DFT results

rhombohedral Rb₂KCu₃AsP [R3m, no. 160] by HSE12 (remark: doubtful: it includes the strain energy of another functional's geometry) -> energy of mixing from Rb2KCu3As2 and Rb2KCu3P2 in the R-3m structure -0.002 meV/atom
monoclinic LaHgO₂Br [P2₁/m, no. 11] by DFT-r2SCAN -> hole mass (at 19° from c) 1.9 m_e, hole mass (along b) 3.2 m_e, hole mass (at 19° from the normal to the bc plane) 3.3 m_e
hexagonal Ba₄Nb₂O₉ [P6₃/m, no. 176], O interstitial (Oᵢ) by r2SCAN with HSE06 band edges (remark: further charges may be stable) -> transition level above valence band (0/-2) 2.20 eV, transition level below conduction band (0/-2) 2.95 eV
orthorhombic AuSb₂ [Cmcm, no. 63] by r2SCAN+rVV10 -> interband ε2 (3 eV) 6.4, interband ε2 (5 eV) 3.5
triclinic Au₄Ge₃P₅ [P1, no. 1] by DFT-r2SCAN -> formation energy -0.15 eV per atom
Na (110) (Im-3m) grown on ScAs (100) (Fm-3m) by r2SCAN+rVV10 -> work of separation 0.774 J/m², shortest distance across 2.86 Å, contact potential -1.41 eV
monoclinic Y(SeO₄)F [C2/m, no. 12] by DFT-r2SCAN -> highest phonon frequency 1021 cm-1, highest longitudinal phonon frequency at gamma 1021 cm-1, mean phonon frequency 374 cm-1, Debye temperature of the mean phonon frequency 717 K, widest phonon gap 267 cm-1, zero point energy 69.5 meV/atom
rhombohedral Ba₃Be₃As₂PH₃ [R3, no. 146] by SCAN+rVV10 -> formation energy -0.83 eV per atom
orthorhombic PSF₃ [Pmn2₁, no. 31], 1.5 GPa by HSE06+D3 (remark: without LO-TO splitting) -> highest zone-center phonon frequency 964 cm⁻¹
L12 MgAg₃ by DFT-r2SCAN -> electron phonon coupling lambda 0.20, three lowest branches share of lambda 34 %, superconducting temperature 0.00 K, superconducting temperature anisotropic 0.00 K, Sommerfeld coefficient with phonon enhancement 3.1 mJ/(K² mol of formula units), states of both spins at Fermi level 0.28 per eV per atom
tetragonal Pd₂AlBi [P4/mmm, no. 123] by DFT-r2SCAN -> interband ε2 (3 eV) 10, interband ε2 (5 eV) 7.6
tetragonal Rh₃CuZn₄ [I4/mmm, no. 139] by DFT-r2SCAN -> volume 13.1 Å³ per atom
Ruddlesden-Popper Sr₂TiO₄ [I4/mmm, no. 139], La at the Sr position (La_Sr) by a hydrogen-like model (on r2SCAN+rVV10's band mass) (remark: a hydrogen-like estimate) -> defect's donor level, below the conduction-band bottom 0.00 eV, defect's deepest level, from the nearer band edge 0.00 eV
glassy LaHfAlZrOxNy (La:Hf:Al:Zr = 29:26:24:21, O:N = 94:6) by r2SCAN+rVV10 (remark: a learned potential made the glass; this method failed its lab check; its conductivities tend to be low) -> Allen-Feldman thermal conductivity (100 K) 0.384 W/(m K), Allen-Feldman thermal conductivity (150 K) 0.534 W/(m K), Allen-Feldman thermal conductivity (200 K) 0.647 W/(m K), Allen-Feldman thermal conductivity (250 K) 0.729 W/(m K), Allen-Feldman thermal conductivity (400 K) 0.860 W/(m K), Allen-Feldman thermal conductivity (500 K) 0.900 W/(m K)
orthorhombic SrZnBi₂ [Pnma, no. 62] by r2SCAN+rVV10 -> colour CIELAB (L*) 73, colour CIELAB (a*) -4, colour CIELAB (b*) -9, colour CIELAB (C*) 9
Gd3Si5 on Si(110), with segregated As by DFT-r2SCAN -> interface energy 0.80 J/m²